DFT results

With r2SCAN, we obtain for CuSeO4 (C2/c) a C46 of 5.0 GPa.

With LDA+U, we obtain for CuAlBr4 (I-4) (remark: without LO-TO splitting) a highest Γ-point phonon frequency of 385 cm-1.